crystal & symmetry & system & method & remark & result & experiment \\
\hline
Cs1 O6 U1 V1 & No. 14 & - & r2SCAN shifted to the HSE06 gap & - & index of refraction at 589 nm almost perpendicular to the ab-plane 1.97; refractive index at 589 nm for light polarized along b 1.98; refractive index at 589 nm in a direction 6° from the a axis 2.00 & refractive index 2.49 (at 589 nm, middle principal value, synthetic anhydrous analogue of margaritasite) \\
Eu2 F8 Ra1 & No. 12 & - & r2SCAN shifted to the HSE06 gap & - & principal refractive index at 589 nm (axis inclined 33° to c) 1.52; refractive index at 589 nm in a direction 24° from the a axis 1.54; refractive index at 589 nm for light polarized along b 1.54 & - \\
Br2 Hg1 I2 In4 & No. 12 & - & r2SCAN+rVV10 shifted to the HSE06 gap & - & principal refractive index at 589 nm (axis inclined 5° to c) 2.94; refractive index at 589 nm for light polarized along b 3.59; n (λ = 589 nm, E nearly ⊥ bc) 3.58 & - \\
Ac2 C1 N2 S2 & No. 12 & - & r2SCAN shifted to the HSE06 gap & - & refractive index at 589 nm for light polarized along b 2.12; principal refractive index at 589 nm (axis inclined 22° to c) 2.15; refractive index at 589 nm in a direction 14° from the a axis 2.43 & - \\
Fe1 Mg1 Mn1 O4 & No. 91 & - & r2SCAN+U shifted to the HSE06 gap & - & refractive index at 589 nm (E ⊥ c) 2.20; refractive index along the c axis at 589 nm 1.98 & - \\
β-manganese(II) tetraborate & - & - & r2SCAN+U shifted to the HSE06 gap & - & refractive index at 589 nm for light polarized along a 1.72; refractive index at 589 nm for light polarized along b 1.73; refractive index along the c axis at 589 nm 1.75 & - \\
Cr2 Fe1 N1 O10 & No. 12 & - & r2SCAN+U+rVV10 shifted to the HSE06 gap & - & principal refractive index at 589 nm (axis inclined 3° to c) 2.26; refractive index at 589 nm for light polarized along b 2.31; n (λ = 589 nm, E nearly ⊥ bc) 2.39 & - \\
K2 O7 Sn2 Ti2 & No. 164 & - & r2SCAN shifted to the HSE06 gap & - & refractive index at 589 nm (E ⊥ c) 2.10; refractive index along the c axis at 589 nm 1.92 & - \\
UO2(C2O4)·3H2O & No. 14 & - & r2SCAN+rVV10 shifted to the HSE06 gap & - & refractive index at 589 nm for light polarized along b 1.57; principal refractive index at 589 nm (axis inclined 23° to c) 1.61; refractive index at 589 nm in a direction 44° from the a axis 1.71 & - \\
Br6 Li1 Rb1 U1 & No. 163 & - & r2SCAN+U shifted to the HSE06 gap & - & refractive index at 589 nm (E ⊥ c) 1.76; refractive index along the c axis at 589 nm 1.74 & - \\
CsCaNpCl6 & P-31c & - & r2SCAN+rVV10 shifted to the HSE06 gap & - & refractive index at 589 nm (E ⊥ c) 1.62; refractive index along the c axis at 589 nm 1.60 & - \\
C6H16CdN2O11 & C2/c & - & r2SCAN+rVV10 shifted to the HSE06 gap & - & principal refractive index at 589 nm (axis inclined 33° to c) 1.58; refractive index at 589 nm in a direction 28° from the a axis 1.63; refractive index at 589 nm for light polarized along b 1.63 & - \\
Ba2 La1 O6 Ta1 & No. 14 & - & r2SCAN shifted to the HSE06 gap & - & refractive index at 589 nm for light polarized along b 2.05; principal refractive index at 589 nm (axis inclined 21° to c) 2.05; refractive index at 589 nm in a direction 14° from the a axis 2.07 & - \\
Ca1 Cd1 F8 U1 & No. 119 & - & r2SCAN+U shifted to the HSE06 gap & - & refractive index at 589 nm (E ⊥ c) 1.55; refractive index along the c axis at 589 nm 1.53 & - \\
TlLaI & R-3m & - & r2SCAN shifted to the HSE06 gap + spin-orbit coupling & - & refractive index at 589 nm (E ⊥ c) 3.63; refractive index along the c axis at 589 nm 3.36 & - \\
zinc gallium oxide (ZnGa2O4) & No. 74 & - & r2SCAN shifted to the HSE06 gap & - & refractive index at 589 nm for light polarized along a 1.93; refractive index at 589 nm for light polarized along b 1.94; refractive index along the c axis at 589 nm 1.93 & ZnGa2O4 (spinel, Fd-3m): refractive index 2.074 (single crystal, at 300 nm, ellipsometry) \\
columbium (Nb) & - & (110) in-plane biaxial strain of -1.6% & r2SCAN meta-GGA & doubtful: two programs disagree under PBEsol & real part of the complex refractive index at 589 nm 2.942 & unstrained Nb (Im-3m): refractive index 2.89 (at 506 nm) \\
BaTeO4 & I41/a & - & r2SCAN shifted to the HSE06 gap & - & refractive index at 589 nm (E ⊥ c) 1.84; refractive index along the c axis at 589 nm 1.83 & - \\
Sr5Te4S & I4/mmm & - & r2SCAN+rVV10 shifted to the HSE06 gap & - & refractive index at 589 nm (E ⊥ c) 2.45; refractive index along the c axis at 589 nm 2.44 & - \\
Ca1 Mg1 O4 Pb1 & No. 74 & - & r2SCAN shifted to the HSE06 gap & - & refractive index at 589 nm for light polarized along a 1.95; refractive index at 589 nm for light polarized along b 2.04; refractive index along the c axis at 589 nm 2.09 & - \\
Cs2LaNdSe4 & P2/m & - & r2SCAN+rVV10 shifted to the HSE06 gap & - & n(589 nm, E ⊥ ab) 2.33; refractive index at 589 nm for light polarized along a 2.46; refractive index at 589 nm for light polarized along b 2.46 & - \\
MgCoMn3O8 & R-3m & - & r2SCAN+U shifted to the HSE06 gap & - & refractive index at 589 nm (E ⊥ c) 2.55; refractive index along the c axis at 589 nm 2.24 & - \\
Br1 F1 O1 Ra2 & No. 156 & - & r2SCAN+rVV10 shifted to the HSE06 gap & - & refractive index at 589 nm (E ⊥ c) 1.80; refractive index along the c axis at 589 nm 1.83 & - \\
C9H19B10N & No. 2 & - & r2SCAN+rVV10 shifted to the HSE06 gap & - & real part of the refractive index at 589 nm with the electric field 47° off the b axis 1.72; principal refractive index at 589 nm (axis inclined 47° to c) 1.85; real part of the refractive index at 589 nm with the electric field 43° off the b axis 1.90 & - \\